{"formula": "Ta4Ru3", "sg": "P6/mmm, no. 191", "xc": "optB86b-vdW", "conventional cell volume (Z = 1) [Å³]": 114.0}
{"formula": "TiGeO4", "sg": "Pnc2, no. 30", "xc": "PBEsol", "volume of the conventional unit cell (12 atoms) [Å³]": 116.6}
{"formula": "Mg2ZrBr6", "sg": "P3m1, no. 156", "xc": "r2SCAN+rVV10", "conventional cell volume [Å³]": 231.6, "number of atoms in the cell": 9}
{"formula": "chromium thiochloride (CrSCl)", "sg": "P3m1, no. 156", "xc": "r2SCAN+rVV10", "unit cell volume [Å³]": 58.99, "number of atoms in the cell": 3}
{"formula": "PtAu", "sg": "R-3m, no. 166", "xc": "AM05", "volume of the unit cell (hexagonal axes, Z = 3) [Å³]": 94.89, "volume per atom [Å³]": 15.81}
{"formula": "Mg5CuGa2", "sg": "P6_3/mmc, no. 194", "xc": "r2SCAN", "cell volume (16 atoms) [Å³]": 312.0}
{"formula": "CrMnNi2As2", "sg": "P-62m, no. 189", "xc": "PBEsol", "unit cell volume (Z = 3) [Å³]": 229.7}
{"formula": "caesium sulphate (Cs2SO4)", "sg": "Pnma, no. 62", "xc": "PBE+D3", "volume of the conventional unit cell (Z = 4) [Å³]": 574.3, "volume per atom [Å³]": 20.51}